Computed values

According to DFT-r2SCAN, orthorhombic NaEuAsS$_{4}$ (space group Ama2, #40) has a heat capacity at constant volume (50 K) of 54.6 J/(mol K), a heat capacity at constant volume (100 K) of 104.3 J/(mol K), a heat capacity at constant volume (200 K) of 146.3 J/(mol K), a heat capacity at constant volume (298 K) of 160.3 J/(mol K), a heat capacity at constant volume (600 K) of 170.8 J/(mol K) and a heat capacity at constant volume (1000 K) of 172.9 J/(mol K). At the r²SCAN+rVV10 level, SrThBr6 (space group Pmma) shows a heat capacity at constant volume (50 K) of 98.4 J/(mol K), a heat capacity at constant volume (100 K) of 161.6 J/(mol K), a heat capacity at constant volume (200 K) of 188.8 J/(mol K), a heat capacity at constant volume (298 K) of 194.4 J/(mol K), a heat capacity at constant volume (600 K) of 198.4 J/(mol K) and a heat capacity at constant volume (1000 K) of 199.2 J/(mol K). At the r²SCAN+rVV10 level, trigonal YAgTe$_{2}$ (space group P3m1, #156) shows a heat capacity at constant volume (50 K) of 53.6 J/(mol K), a heat capacity at constant volume (100 K) of 82.0 J/(mol K), a heat capacity at constant volume (200 K) of 94.8 J/(mol K), a heat capacity at constant volume (298 K) of 97.6 J/(mol K), a heat capacity at constant volume (600 K) of 99.2 J/(mol K) and a heat capacity at constant volume (1000 K) of 99.6 J/(mol K). According to DFT-r2SCAN, rhombohedral Rb$_{2}$Zr(IO$_{3}$)$_{6}$ (space group R$\bar{3}$, #148) has a heat capacity at constant volume (50 K) of 157 J/(mol K), a heat capacity at constant volume (100 K) of 294 J/(mol K), a heat capacity at constant volume (200 K) of 448 J/(mol K), a heat capacity at constant volume (298 K) of 529 J/(mol K), a heat capacity at constant volume (600 K) of 624 J/(mol K) and a heat capacity at constant volume (1000 K) of 653 J/(mol K).